Calculations on MgAg₂Sr₂O₂Se₂ in I4/mmm with MN15 yield a computed smallest direct gap of 3.399 eV.

Calculations on Cd2MgZnS2Se2 in Pm with r²SCAN yield a volume of 25 Å^3/atom.